First-principles data

| Crystal | Space group | Method | Result |
|---|---|---|---|
| CsCl-type CsAu | Pm-3m | r2SCANh | volume of the conventional unit cell 78.92 Å³; number of atoms in the cell 2 |
| Pt4Ag | R-3m | r²SCAN | cell volume V (hexagonal axes, 15 atoms) 233.7 Å³ |
| HfZr3Se8 | C2/c | PBEsol | cell volume 1109 Å³; number of atoms in the cell 48 |
| VAl$_{12}$ | P6$_3$/m | r²SCAN | unit cell volume 409.2 Å³; number of formula units Z 2; volume per atom 15.74 Å³ |
| wurtzite InAs | P63mc | PBE | cell volume (4 atoms) 119.4 Å³ |
| face-centered cubic nickel | - | rSCAN | conventional cell volume 41.94 Å³; number of atoms in the cell 4; volume per atom 10.48 Å³ |
| CuZr | Cmcm | LDA | cell volume 131.0 Å³; number of atoms in the cell 8 |
| Pt$_2$CuAl$_3$ | P4/mmm | HISS | unit cell volume (6 atoms) 83.63 Å³ |
| Ge$_3$C | R$\bar{3}$m | MACE-MPA-0 (machine-learned potential) | unit cell volume (hexagonal axes, Z = 6) 416.7 Å³ |
| Sr$_3$Ag$_2$Zn$_2$P$_4$ | P$\bar{3}$m1 | PET-OMat-S (machine-learned potential) | unit cell volume 250.1 Å³; number of formula units Z 1 |
| Fe$_2$VO$_5$ | Cmc2$_1$ | r2SCAN+U | cell volume V (Z = 4) 360.6 Å³ |
| Ba$_2$MgF$_6$ | P$\bar{3}$m1 | PBE | unit cell volume 155.2 Å³; number of atoms in the cell 9 |
| NaScSSe | R3m | PBEsol | conventional cell volume (hexagonal axes) 252.5 Å³; number of atoms in the cell 12 |
| NH$_4$P | P2$_1$/c | r²SCAN | unit cell volume (24 atoms) 263.5 Å³; volume per atom 10.98 Å³ |
| Hg$_2$Pb$_2$SSe$_3$ | P3m1 | HSE06 | volume of the unit cell 266.3 Å³; number of formula units Z 1 |
| Ti$_6$Zn$_5$In | P4/mmm | r²SCAN | unit cell volume 190.1 Å³; number of formula units Z 1; volume per atom 15.84 Å³ |
| CaRh$_2$P$_2$ | I4/mmm | r²SCAN | unit cell volume 155.6 Å³; number of formula units Z 2 |
| Li2ZnTiO4 | Pmn21 | r2SCANh | unit cell volume 175.7 Å³; number of formula units Z 2; volume per atom 10.98 Å³ |
| Zr3S5Se | R3 | r2SCAN+D3(BJ) | cell volume V (hexagonal axes) 628.0 Å³; number of atoms in the cell 27 |
| Na$_8$Cd | I4/mmm | r2SCAN+rVV10 | unit cell volume (18 atoms) 600.7 Å³ |
| Hf$_2$MoO$_6$ | P$\bar{1}$ | r2SCAN+U | unit-cell volume (9 atoms) 100.6 Å³ |
| MgNiTh$_2$N$_4$ | Pmm2 | PBEsol | unit-cell volume (Z = 1) 117.0 Å³; volume per atom 14.63 Å³ |
| CuPt | P4/mmm | MACE-MPA-0 (machine-learned potential) | volume of the conventional unit cell 27.69 Å³; number of atoms in the cell 2; volume per atom 13.85 Å³ |
| ScInSe$_2$ | R$\bar{3}$m | HSE06 | volume of the conventional unit cell (hexagonal axes) 307.6 Å³; number of atoms in the cell 12 |
| Sr3Sc4O9 | R3 | SevenNet-0+D3(BJ) (machine-learned potential) | unit-cell volume (hexagonal axes) 659.3 Å³; number of atoms in the cell 48 |
| RbNaO | F-43m | vdW-DF-cx | cell volume 245.5 Å³; number of atoms in the cell 12 |
| Y$_2$H$_5$ | P4/mmm | r²SCAN | unit cell volume (7 atoms) 69.23 Å³ |
| Co3Te4 | Fd-3m | PBE | unit cell volume 1177 Å³; number of atoms in the cell 56 |
| Sc$_2$Ge$_4$InGaTe$_{10}$ | P3m1 | r2SCAN+rVV10 | volume of the unit cell 507.6 Å³; number of formula units Z 1 |
| Na$_3$VO$_4$ (trisodium vanadate) | P2$_1$ | r²SCAN | unit cell volume (Z = 2) 218.7 Å³ |
| Ti2C | Fd-3m | PBE | volume of the unit cell (Z = 16) 644.2 Å³ |
| InAl | Cmmm | PET-OMAD-S (machine-learned potential) | cell volume V (4 atoms) 86.11 Å³; volume per atom 21.53 Å³ |